Crystal; Space group; Method; Remark; Result
RhInF₆; R3̄, rhombohedral; r2SCAN+rVV10; -; net magnetic moment 0.00 μB/formula unit
NiPd₃Mn₂; C2/m, monoclinic; DFT-LDA; another spin order may be lower; magnetic moment 9.06 μB per formula unit
IrHfSi; Pnma, orthorhombic; r2SCAN meta-GGA; -; total magnetic moment 0.00 μB/formula unit
CrScF₅; P4/nmm, tetragonal; r2SCAN+U; -; net moment 0.00 μB/formula unit